First-principles data

Formula	Space group	Functional	Remark	Result
La2Pt3Si	Pmm2	r2SCAN	-	volume of the unit cell (6 atoms) 134.5 Å³
Mo2S3Se	Pm	r2SCAN+rVV10	-	unit cell volume 112.1 Å³; number of atoms in the cell 6
InGa3Al4P8	R3m	PET-OMat-S (machine-learned potential)	-	volume of the unit cell (hexagonal axes) 1033 Å³; number of atoms in the cell 48
Sr4CoAg3	R-3m	HSE06	not the ground state	volume of the conventional unit cell (hexagonal axes, Z = 3) 738.8 Å³; volume per atom 30.78 Å³
SnSiO3	R32	SevenNet-0 (machine-learned potential)	-	unit cell volume (hexagonal axes, 30 atoms) 331.3 Å³
Zr2TiGeO8	Pmmm	PBEsol	-	volume of the conventional unit cell (12 atoms) 137.2 Å³
Pb2ZrTiO6	P4mm	PET-OMat-S (machine-learned potential)	-	volume of the conventional unit cell 142.6 Å³; number of atoms in the cell 10
BaCaSnBiO6	F-43m	MACE-MPA-0 (machine-learned potential)	-	volume of the conventional unit cell (Z = 4) 617.6 Å³
Sr2LaNbO6	Amm2	PBE	-	cell volume V 367.3 Å³; number of atoms in the cell 20
Al2B	P-3m1	SevenNet-0 (machine-learned potential)	-	cell volume (6 atoms) 76.09 Å³; volume per atom 12.68 Å³
2H delafossite AgAlO2	-	r2SCAN+rVV10	-	unit cell volume 87.28 Å³; number of formula units Z 2
Ti2Ta4C3S3	C2/c	r2SCAN	-	unit cell volume (Z = 4) 636.5 Å³
CrFe2CoNi8	P4/mmm	PBE	-	volume of the conventional unit cell 132.8 Å³; number of atoms in the cell 12
AuSbO3	C2/m	r2SCAN	-	unit cell volume 309.6 Å³; number of atoms in the cell 20
CdBe3Se2Te2	R3m	HSE06	-	unit-cell volume (hexagonal axes) 539.4 Å³; number of atoms in the cell 24
La2GaAlO6	R-3	LDA	-	unit-cell volume (hexagonal axes) 328.8 Å³; number of formula units Z 3
TiCo5	R32	PBE	doubtful	unit cell volume (hexagonal axes, Z = 3) 204.6 Å³
YSc3O6	R3	PBEsol	-	volume of the conventional unit cell (hexagonal axes) 363.0 Å³; number of atoms in the cell 30
In5AlSb6	Cm	SevenNet-0 (machine-learned potential)	-	unit-cell volume (Z = 2) 850.6 Å³
bcc Ta	-	PET-OMat-S (machine-learned potential)	-	conventional cell volume (2 atoms) 36.50 Å³
HfTi2VO8	Imm2	r2SCAN	-	volume of the conventional unit cell (24 atoms) 258.9 Å³; volume per atom 10.79 Å³
Au7Cu	I4/mmm	r2SCAN	-	unit cell volume 269.7 Å³; number of formula units Z 2; volume per atom 16.86 Å³
Ga2Si2Se7	C2/m	SCAN	-	unit cell volume (22 atoms) 561.7 Å³
La3WN5	I4/mcm	r2SCAN	-	volume of the conventional unit cell (36 atoms) 569.5 Å³
Y2CClF	P3m1	r2SCAN+rVV10	-	unit cell volume (5 atoms) 89.60 Å³
Sr2PdAg	R3m	r2SCAN+D3(BJ)	-	unit-cell volume (hexagonal axes, Z = 3) 411.7 Å³
MgAu5	P-62m	PET-OMat-S (machine-learned potential)	-	cell volume (6 atoms) 107.3 Å³
Ca2BeZn3P4	C2/m	r2SCAN	-	volume of the unit cell 730.4 Å³; number of formula units Z 4
HfVSSe3	P3m1	PBE+D3(BJ)	-	unit cell volume (12 atoms) 251.6 Å³
CuTlF4	R-3m	PBEsol	-	unit-cell volume (hexagonal axes) 232.6 Å³; number of atoms in the cell 18
TiP	P6_3/mmc	r2SCAN	-	cell volume V 123.8 Å³; number of formula units Z 4; volume per atom 15.47 Å³
RhPt	R-3m	LDA	-	volume of the unit cell (hexagonal axes, Z = 3) 84.36 Å³